DFT (r2SCAN) run on SrNi₂As₂ (#139) finished: spectral reflectance R(λ) at 450 nm = 29 %, spectral reflectance R(λ) at 550 nm = 41 %, spectral reflectance R(λ) at 633 nm = 54 %, spectral reflectance R(λ) at 650 nm = 55 %
DFT (r2SCAN) run on La₂CdIn (#225) finished: spectral reflectance R(λ) at 450 nm = 56 %, spectral reflectance R(λ) at 550 nm = 60 %, spectral reflectance R(λ) at 633 nm = 56 %, spectral reflectance R(λ) at 650 nm = 57 %
DFT (r2SCAN) run on YRu₂AlC (#63) finished: spectral reflectance R(λ) at 450 nm = 48 %, spectral reflectance R(λ) at 550 nm = 49 %, spectral reflectance R(λ) at 633 nm = 52 %, spectral reflectance R(λ) at 650 nm = 53 %
DFT (r2SCAN) run on Rh₂AuBi₂ (#127) finished: spectral reflectance R(λ) at 450 nm = 53 %, spectral reflectance R(λ) at 550 nm = 50 %, spectral reflectance R(λ) at 633 nm = 53 %, spectral reflectance R(λ) at 650 nm = 54 %
DFT (r2SCAN) run on Cu₂Si (#189) finished: spectral reflectance R(λ) at 450 nm = 63 %, spectral reflectance R(λ) at 550 nm = 61 %, spectral reflectance R(λ) at 633 nm = 59 %, spectral reflectance R(λ) at 650 nm = 60 %
DFT (r2SCAN) run on Zr₄Pd₃Pt (#6) finished: spectral reflectance R(λ) at 450 nm = 43 %, spectral reflectance R(λ) at 550 nm = 51 %, spectral reflectance R(λ) at 633 nm = 54 %, spectral reflectance R(λ) at 650 nm = 54 %
r2SCAN+rVV10 run on YBi₅ (#65) finished: spectral reflectance R(λ) at 450 nm = 68 %, spectral reflectance R(λ) at 550 nm = 72 %, spectral reflectance R(λ) at 633 nm = 74 %, spectral reflectance R(λ) at 650 nm = 73 %
DFT (r2SCAN) run on Ti₃Co₂Al (#123) finished: spectral reflectance R(λ) at 450 nm = 52 %, spectral reflectance R(λ) at 550 nm = 51 %, spectral reflectance R(λ) at 633 nm = 51 %, spectral reflectance R(λ) at 650 nm = 51 %
DFT (r2SCAN) run on Zr₂ZnGa (#123) finished: spectral reflectance R(λ) at 450 nm = 49 %, spectral reflectance R(λ) at 550 nm = 48 %, spectral reflectance R(λ) at 633 nm = 51 %, spectral reflectance R(λ) at 650 nm = 52 %
DFT (r2SCAN) run on Pd₈Ga₂Sb (#12) finished: spectral reflectance R(λ) at 450 nm = 49 %, spectral reflectance R(λ) at 550 nm = 55 %, spectral reflectance R(λ) at 633 nm = 58 %, spectral reflectance R(λ) at 650 nm = 59 %
DFT (r2SCAN) run on Mg2NiIn8 (P4/mmm) finished: spectral reflectance R(λ) at 450 nm = 83 %, spectral reflectance R(λ) at 550 nm = 83 %, spectral reflectance R(λ) at 633 nm = 83 %, spectral reflectance R(λ) at 650 nm = 83 %
DFT (r2SCAN) run on ordered Ba₀.₅Sr₀.₅Ga₀.₅Al₀.₅ (#38) finished: spectral reflectance R(λ) at 450 nm = 38 %, spectral reflectance R(λ) at 550 nm = 40 %, spectral reflectance R(λ) at 633 nm = 43 %, spectral reflectance R(λ) at 650 nm = 43 %
DFT (r2SCAN) run on Sr₃Ca₁₂Al (#123) finished: spectral reflectance R(λ) at 450 nm = 56 %, spectral reflectance R(λ) at 550 nm = 72 %, spectral reflectance R(λ) at 633 nm = 75 %, spectral reflectance R(λ) at 650 nm = 74 %
DFT (r2SCAN) run on La8Ag2Al (C2/m) finished: spectral reflectance R(λ) at 450 nm = 62 %, spectral reflectance R(λ) at 550 nm = 67 %, spectral reflectance R(λ) at 633 nm = 67 %, spectral reflectance R(λ) at 650 nm = 67 %
DFT (r2SCAN) run on Sr₂PdAu₃Zn₄ (#115) finished: spectral reflectance R(λ) at 450 nm = 65 %, spectral reflectance R(λ) at 550 nm = 69 %, spectral reflectance R(λ) at 633 nm = 71 %, spectral reflectance R(λ) at 650 nm = 71 %
DFT (r2SCAN) run on TiCoRhCu (Pmmm) finished: spectral reflectance R(λ) at 450 nm = 68 %, spectral reflectance R(λ) at 550 nm = 67 %, spectral reflectance R(λ) at 633 nm = 65 %, spectral reflectance R(λ) at 650 nm = 65 %
DFT (r2SCAN) run on CuAmOTe (#129) finished: spectral reflectance R(λ) at 450 nm = 32 %, spectral reflectance R(λ) at 550 nm = 25 %, spectral reflectance R(λ) at 633 nm = 20 %, spectral reflectance R(λ) at 650 nm = 19 %
DFT (r2SCAN) run on Mg₄Zn₃ (#148) finished: spectral reflectance R(λ) at 450 nm = 83 %, spectral reflectance R(λ) at 550 nm = 82 %, spectral reflectance R(λ) at 633 nm = 79 %, spectral reflectance R(λ) at 650 nm = 81 %
DFT (r2SCAN) run on LaMgNi2 (Pnma) finished: spectral reflectance R(λ) at 450 nm = 57 %, spectral reflectance R(λ) at 550 nm = 58 %, spectral reflectance R(λ) at 633 nm = 59 %, spectral reflectance R(λ) at 650 nm = 59 %
DFT (r2SCAN) run on ZnInGa₅ (#123) finished: spectral reflectance R(λ) at 450 nm = 89 %, spectral reflectance R(λ) at 550 nm = 89 %, spectral reflectance R(λ) at 633 nm = 88 %, spectral reflectance R(λ) at 650 nm = 88 %
DFT (r2SCAN) run on Ag₂Au₂Zn₅ (#12) finished: spectral reflectance R(λ) at 450 nm = 70 %, spectral reflectance R(λ) at 550 nm = 73 %, spectral reflectance R(λ) at 633 nm = 77 %, spectral reflectance R(λ) at 650 nm = 79 %
DFT (r2SCAN) run on AgAuSn (#166) finished: spectral reflectance R(λ) at 450 nm = 55 %, spectral reflectance R(λ) at 550 nm = 55 %, spectral reflectance R(λ) at 633 nm = 62 %, spectral reflectance R(λ) at 650 nm = 63 %
DFT (r2SCAN) run on InTi4N2S (P-6m2) finished: spectral reflectance R(λ) at 450 nm = 48 %, spectral reflectance R(λ) at 550 nm = 54 %, spectral reflectance R(λ) at 633 nm = 56 %, spectral reflectance R(λ) at 650 nm = 57 %
DFT (r2SCAN) run on PdPtBi (#12) finished: spectral reflectance R(λ) at 450 nm = 54 %, spectral reflectance R(λ) at 550 nm = 62 %, spectral reflectance R(λ) at 633 nm = 65 %, spectral reflectance R(λ) at 650 nm = 65 %
DFT (r2SCAN) run on CaMg₃In₂ (#12) finished: spectral reflectance R(λ) at 450 nm = 71 %, spectral reflectance R(λ) at 550 nm = 71 %, spectral reflectance R(λ) at 633 nm = 70 %, spectral reflectance R(λ) at 650 nm = 69 %
DFT (r2SCAN) run on TiPd₃Zn₂ (#123) finished: spectral reflectance R(λ) at 450 nm = 51 %, spectral reflectance R(λ) at 550 nm = 53 %, spectral reflectance R(λ) at 633 nm = 58 %, spectral reflectance R(λ) at 650 nm = 59 %
DFT (r2SCAN) run on ScSn (I41/amd) finished: spectral reflectance R(λ) at 450 nm = 55 %, spectral reflectance R(λ) at 550 nm = 52 %, spectral reflectance R(λ) at 633 nm = 53 %, spectral reflectance R(λ) at 650 nm = 53 %
DFT (r2SCAN) run on Ba₂PdGa₃Ge₄ (#115) finished: spectral reflectance R(λ) at 450 nm = 51 %, spectral reflectance R(λ) at 550 nm = 52 %, spectral reflectance R(λ) at 633 nm = 58 %, spectral reflectance R(λ) at 650 nm = 59 %
DFT (r2SCAN) run on Ni₅IrZn₄ (#123) finished: spectral reflectance R(λ) at 450 nm = 54 %, spectral reflectance R(λ) at 550 nm = 63 %, spectral reflectance R(λ) at 633 nm = 64 %, spectral reflectance R(λ) at 650 nm = 64 %
DFT (r2SCAN) run on Pd₇GaAs₂Te₂ (#139) finished: spectral reflectance R(λ) at 450 nm = 61 %, spectral reflectance R(λ) at 550 nm = 69 %, spectral reflectance R(λ) at 633 nm = 70 %, spectral reflectance R(λ) at 650 nm = 69 %
DFT (r2SCAN) run on Ca₃Pd₃Pt (#63) finished: spectral reflectance R(λ) at 450 nm = 47 %, spectral reflectance R(λ) at 550 nm = 49 %, spectral reflectance R(λ) at 633 nm = 51 %, spectral reflectance R(λ) at 650 nm = 51 %
DFT (r2SCAN) run on Ba₃Ag₃Ga₈ (#71) finished: spectral reflectance R(λ) at 450 nm = 61 %, spectral reflectance R(λ) at 550 nm = 57 %, spectral reflectance R(λ) at 633 nm = 55 %, spectral reflectance R(λ) at 650 nm = 55 %